InSiP in #160 by GGA-PBEsol → cell volume (hexagonal axes) 421.8 Å³, number of formula units Z 6
rock salt ZnTe in #225 by GGA-PBEsol → cell volume (8 atoms) 181.4 Å³, volume per atom 22.68 Å³
GeSiN$_{2}$O in #4 by MACE-MPA-0 (machine-learned potential) → cell volume 132.3 Å³, number of atoms in the cell 10
TaWAs$_{2}$ in #31 by SevenNet-l3i5 (machine-learned potential) → cell volume 136.7 Å³, number of formula units Z 2
CaCuO$_{2}$ in #65 by N12 → cell volume 184.5 Å³, number of atoms in the cell 16, volume per atom 11.53 Å³
InGa$_{3}$S$_{4}$ in #156 by PBE+D3 → cell volume 184.5 Å³, number of formula units Z 1, volume per atom 23.07 Å³
RbK₂InCl₄ in #10 by DFT-LDA → cell volume 237.8 Å³, number of atoms in the cell 8
AgAl in #166 by GGA-PBEsol → cell volume (hexagonal axes) 97.09 Å³, number of formula units Z 3
W$_{2}$CuAl$_{5}$ in #123 by r²SCAN → cell volume (Z = 1) 115.6 Å³, volume per atom 14.45 Å³
Al$_{4}$P$_{2}$AsSb in #38 by GFN1-xTB (tight binding) → cell volume 355.4 Å³, number of formula units Z 2
Zr$_{2}$Rh$_{4}$AlPb in #166 by rVV10 → cell volume (hexagonal axes, 24 atoms) 420.0 Å³
Cd$_{2}$HgMgTe$_{4}$ in #1 by HSE → cell volume 279.4 Å³, number of formula units Z 1
B2 RuHf by GGA-PBE → cell volume (2 atoms) 34.05 Å³, volume per atom 17.03 Å³
LuMnNO in #123 by r2SCAN+rVV10 (remark: not the ground state) → cell volume (Z = 1) 48.25 Å³
CCr2 in P-3m1 by GGA-PBEsol → cell volume (3 atoms) 28.56 Å³, volume per atom 9.519 Å³
Sc$_{2}$RuGe in #216 by HSE → cell volume (Z = 4) 261.3 Å³, volume per atom 16.33 Å³
GaCrV$_{3}$MoO$_{9}$ in #150 by HSE → cell volume 304.5 Å³, number of formula units Z 2, volume per atom 10.15 Å³
Zr$_{2}$WMo in #99 by MACE-MPA-0 (machine-learned potential) → cell volume 76.83 Å³, number of formula units Z 1
Sc$_{3}$PdO in #140 by r²SCAN → cell volume (Z = 4) 327.4 Å³, volume per atom 16.37 Å³
Cu$_{2}$ZnSiSSe$_{3}$ in #8 by HSE → cell volume 330.2 Å³, number of formula units Z 2
Nb$_{2}$Pt$_{3}$ in #139 by PET-OMat-S (machine-learned potential) → cell volume (10 atoms) 163.4 Å³
CdI2-type VCl2 in P-3m1 by LDA+U (remark: not the ground state) → cell volume (3 atoms) 62.05 Å³
Ac$_{2}$AlInTe$_{4}$ in #6 by r²SCAN → cell volume 265.3 Å³, number of formula units Z 1
CsTcH$_{8}$ in #12 by r²SCAN → cell volume 569.6 Å³, number of atoms in the cell 40
RuIr in #187 by r²SCAN → cell volume 27.70 Å³, number of atoms in the cell 2
Ti$_{5}$Ni$_{2}$Si$_{2}$Ge$_{2}$ in #156 by PET-OMat-S (machine-learned potential) → cell volume 169.0 Å³, number of formula units Z 1
marcasite-type RuSb$_{2}$ by PBE+D3 → cell volume (6 atoms) 126.5 Å³
CsZr14Ga4Si8Bi2 in Immm by r²SCAN → cell volume 1176 Å³, number of atoms in the cell 58, volume per atom 20.28 Å³
Ru$_{4}$PbSi$_{3}$ in #146 by GGA-PBEsol → cell volume (hexagonal axes, 24 atoms) 346.2 Å³
Cd4Mg3S6Se in R3m by GGA-PBEsol → cell volume (hexagonal axes) 1020 Å³, number of atoms in the cell 42
Sc$_{3}$Al$_{2}$GaN$_{6}$ in #12 by GGA-PBEsol → cell volume (24 atoms) 242.0 Å³
BaMgHgSb$_{2}$ in #156 by HSE06+D3 → cell volume 151.6 Å³, number of atoms in the cell 5